| Crystal | Symmetry | Theory | K_0 [GPa] |
|---|---|---|---|
| Dy2ReC2 | Pnma | r2SCAN | 132 |